First-principles data

Crystal; Space group; Theory; Unit cell volume [Å³]; Number of formula units Z
TaWN2; Pc; r²SCAN; 83.77; 2